Computed values

compound & space group & theory & energy of formation [eV per atom] \\
\hline
LaAgGa2Al & I-4m2 & DFT (PBEsol) & -0.55 \\